First-principles data

We ran DFT-LDA on L12 Mn₃Ge (remark: doubtful: it includes the strain energy of another functional's geometry) and found that its formation energy is 0.24 eV/atom.
When Mg₈Cu₉Be₄ (P1) is calculated with GGA-PBEsol, the formation energy is -0.05 eV/atom.
When SrMoAsO₆ (P312) is calculated with vdW-DF2, the formation energy is -2.23 eV/atom.
We ran GGA-PBEsol on Mg₆Si₂NF (Fm3̄m) and found that its formation energy is -0.67 eV/atom.
We ran DFT-LDA on MgHg₇O₈ (Cm) (remark: doubtful: it includes the strain energy of another functional's geometry) and found that its formation energy is -0.64 eV/atom.
We ran r2SCAN+U on Am₂TaVO₆ (P2₁/c) and found that its formation energy is -3.13 eV/atom.
We ran BEEF-vdW on P₂Se₅ (C2/m) (remark: doubtful: it includes the strain energy of another functional's geometry) and found that its formation energy is 0.06 eV/atom.
When CsRbS (P42/mmc) is calculated with DFT-LDA (remark: doubtful: it includes the strain energy of another functional's geometry), the formation energy is -1.12 eV/atom.
We ran r²SCAN on Chevrel-phase LaMo₆S₈ and found that its formation energy is -1.12 eV/atom.
When Sb3Te5 (R-3m) is calculated with r2SCAN+rVV10, the formation energy is -0.06 eV/atom.
When CsLiSnCl₆ (P312) is calculated with r2SCAN+rVV10, the formation energy is -1.71 eV/atom.
We ran r2SCAN+rVV10 on NbAl₂Mn₃ (P4/mmm) and found that its formation energy is -0.22 eV/atom.